full matrix elements in PBEsol, on HSE06's bands run on rubidium peroxide (space group No. 71) finished: electron mobility calculated with full electron–phonon matrix elements = 19 cm²/Vs
r2SCAN meta-GGA run on K3O3N (space group No. 108) finished: 1D u_rms(K) at 0 K = 0.068 Å, 1D u_rms(N) at 0 K = 0.083 Å, 1D u_rms(O) at 0 K = 0.082 Å
r2SCAN+U+rVV10 run on VCr2I6 (space group No. 12) finished: chromium electric field gradient (Vzz) = -7.00 ×10²¹ V/m², asymmetry parameter η of the Cr EFG tensor = 0.02, Cr quadrupolar coupling constant CQ (absolute value) = 25.4 MHz, Cr NQR frequency ν_NQR (highest line) = 12.7 MHz, vanadium electric field gradient (Vzz) = 2.65 ×10²¹ V/m², asymmetry parameter η of the V EFG tensor = 0.13
rVV10 run on Hf2TeSe4S2 (space group No. 5) finished: hole effective mass mh* harmonically averaged over directions = 0.490 m0
BLYP run on TaBiBa2O6 (space group No. 148), Mo_Bi defect, on 1 of 4 sublattice sites (remark: doubtful: it includes the strain energy of another functional's geometry) finished: substitutional energy = -1.0 eV
r2SCAN meta-GGA run on Ni2MgP2 (space group No. 139) finished: C11 = 229 GPa, C12 = 72.8 GPa, C13 = 112 GPa, C33 = 270 GPa, C44 = 42.3 GPa, C66 = 22.4 GPa
r2SCAN+rVV10 run on ZnMgSb2 (space group No. 19) finished: magnetization M = 0.0 μB per atom
PBEsol+DMFT run on (100) FeMnSi2 surface (space group No. 4), 13.3 Å thick film finished: largest persistent d-electron local moment in the paramagnet = 2.821 Bohr magnetons, maximum instantaneous local moment of a d shell = 3.106 Bohr magnetons
r2SCAN meta-GGA run on AlMo (space group No. 227) finished: formation energy per atom = -0.2 eV per atom
r2SCAN shifted to the HSE06 gap run on Sr2NbO3N (space group Cmcm) finished: refractive index at 589 nm for light polarized along a = 2.21, index of refraction along b at a wavelength of 589 nm = 2.46, RI at 589 nm (along c) = 2.32
r2SCAN meta-GGA run on UCr4Se8 (space group No. 166) finished: saturation magnetic polarisation Js = 0.54 T, electron spin polarisation at εF = 100 %
r2SCAN+rVV10 shifted to the HSE06 gap run on chalcopyrite SnMgAs2 (space group No. 122) finished: ordinary refractive index at 589 nm = 3.72, RI at 589 nm (along c) = 3.82
r2SCAN meta-GGA run on RhHg2Na3O6 (space group No. 12) finished: magnetization M = 0.0 μB per atom
r2SCAN meta-GGA run on Pt7HfSi2 (space group No. 139) finished: Hf 5d contribution to N(EF) in states per eV per Hf atom = 0.18, Pt 5d contribution to N(EF) in states per eV per Pt atom = 0.15, Si 3p contribution to N(EF) in states per eV per Si atom = 0.19
PBEsol+DMFT run on PdPt3Ag (space group C2/c) finished: largest persistent d-electron local moment in the paramagnet = 0.096 Bohr magnetons, maximum instantaneous local moment of a d shell = 0.766 Bohr magnetons, quasiparticle mass enhancement factor m*/mb = 1.037
r2SCAN+rVV10 run on MnGeOSe (space group No. 129) finished: selenium electric field gradient (Vzz) = 3.01 ×10²¹ V/m², asymmetry parameter η of the Se EFG tensor = 0.41
r2SCAN+U run on Tutton salt Rb2Ni(SeO4)2·6H2O finished: formation energy per atom = -1.2 eV per atom
r2SCAN meta-GGA run on NiIrB (space group F-43m) finished: intraband plasma frequency = 7.84 eV, Fermi velocity vF (rms) = 6.57 ×10⁵ m/s, ρλ = 5.69 ×10⁻¹⁶ Ω m²
r2SCAN meta-GGA run on NiCoThLa10Sb11 (space group No. 1) finished: incompressibility = 59 GPa
r2SCAN meta-GGA run on Cu3Sr2O2Se2 (space group No. 139) finished: magnetization M = 0.0 μB per atom
r2SCAN+rVV10 shifted to the HSE06 gap run on BaAsH (space group No. 11) finished: computed onset energy in excess of the band gap Eg = 0.54 eV, direct optical absorption onset E_onset at 10 μm⁻¹ = 2.00 eV, coefficient of direct absorption for 589 nm light = 11 per μm, ideal PCE at 0.5 μm absorber thickness (direct transitions only) = 18.8 %
r2SCAN+U run on Sn2MnBa3O9 (space group No. 164), at a temperature of 600 K finished: frequency below which phonons contribute 50% of κL in 100 nm grains = 80 cm^-1, frequency below which phonons contribute 90% of κL in 100 nm grains = 244 cm^-1
r2SCAN+rVV10 run on AsTeSe3 (space group No. 11) finished: avg. Bader vol. (As) = 18.8 Å³, avg. Bader vol. (Te) = 26.4 Å³, avg. Bader vol. (Se) = 28.7 Å³
r2SCAN meta-GGA run on RbCeCu2P2 (space group P-3m1) finished: avg. Bader vol. (Rb) = 27.5 Å³, avg. Bader vol. (Ce) = 19.4 Å³, avg. Bader vol. (Cu) = 16.6 Å³, avg. Bader vol. (P) = 25.7 Å³
r2SCAN+U+rVV10 run on NiCu3Br8 (space group No. 12) finished: computed minimum direct energy gap = 0.62 eV
HSE06 hybrid DFT run on Hf7Sr2O16 (space group No. 148) finished: high-frequency dielectric constant = 3.99, index of refraction (n) = 2.00, birefringence δ = 0.026, sub-gap reflectivity R = 0.111, αel = 37.3 Å³ per formula unit
r2SCAN meta-GGA run on Rh2Ti3Hf (space group No. 99) finished: shear modulus = 80.8 GPa, modulus of elasticity = 209 GPa, Poisson's ratio = 0.29, crystal density = 9.10 g/cm3, B = 167 GPa, universal elastic anisotropy (AU) = 0.16
DFT (PBEsol) run on zinc cyanamide (space group No. 166) finished: extinction coefficient k at 193 nm = 1.325
B3PW91 run on TlC4O2F2 (space group P-1), +1.5% uniaxial strain along [010] finished: computed VBM–CBM gap = 4.4 eV
r2SCAN meta-GGA run on Co3Fe4 (space group No. 139) finished: average DOS within approximately ±0.2 eV of the Fermi level = 0.389 states/eV per atom, DOS spin polarization near EF = -32.90 %, maximum local spin moment = 3.076 Bohr magnetons
r2SCAN meta-GGA run on Zn2La2Ca (space group No. 127) finished: average Bader charge of Ca = 1.03 e, average Bader charge of La = 0.97 e, average Bader charge of Zn = -1.48 e
r2SCAN meta-GGA run on Hf3AlO (space group Cmcm) finished: average Bader charge of Hf = 0.95 e, average Bader charge of Al = -1.35 e, average Bader charge of O = -1.51 e